Simulation summary

formula, method, remark, result
orthorhombic BaCl2(101)/enargite Cu3AsS4(110), r2SCAN+rVV10, -, work of separation 0.34 J/m²; shortest distance across 2.35 Å; interface dipole 0.25 eV
hexagonal PrBr3(10-10)/rhombohedral RbYS2(10-14), r2SCAN+rVV10, -, work of separation 0.326 J/m²; shortest distance across 2.89 Å; interface dipole 1.44 eV
"bcc Li(110)/tetragonal W2B(101), coincidence cell 2", r2SCAN+rVV10, -, work of separation 2.52 J/m²; shortest distance across 2.19 Å; contact potential -1.12 eV
"orthorhombic NiSi(001)/monoclinic MoO2(100), coincidence cell 3", r2SCAN+rVV10, -, work of separation 2.00 J/m²; shortest distance across 1.68 Å; contact potential 0.252 eV
Cr(110) on WSi2(101) (molybdenum disilicide structure), r2SCAN+rVV10, this method failed its lab check, work of separation 4.27 J/m²; work of adhesion (at most twice the metal's surface energy) 4.27 J/m²; contact angle 69 degrees
Fm-3m Ca(110) on F-43m YPtSb(110), r2SCAN+rVV10, this method failed a lab check: work of separation, work of separation 1.63 J/m²
GeSe bilayer, r2SCAN+rVV10, -, work of separation 0.453 J/m²; shear stiffness 29.2 GPa/nm; gap between the layers' outermost nuclei 2.791 Å
L21 Co2FeAl(110)/orthorhombic LaGaO3(100), r2SCAN+rVV10, this method failed a lab check: work of separation, work of separation 1.58 J/m²
Ir(001) on Y2O3(110) (bixbyite structure), r2SCAN+rVV10, this method failed a lab check: a work of adhesion's change between two substrates, work of separation 2.06 J/m²; work of adhesion (at most twice the metal's surface energy) 2.06 J/m²; contact angle 115 degrees
P63/mmc Mg(0001) on Cmcm ScGe2(010), r2SCAN+rVV10, -, work of separation 2.33 J/m²; shortest distance across 2.72 Å; contact potential -1.25 eV
FeTe bilayer, r2SCAN+rVV10, this method failed a lab check: work of separation, work of separation 0.348 J/m²
"P2/c MgWO4(010) on P42/mnm SnO2(100), fit 2", r2SCAN+rVV10, -, work of separation 0.878 J/m²; shortest distance across 1.98 Å; interface dipole -1.33 eV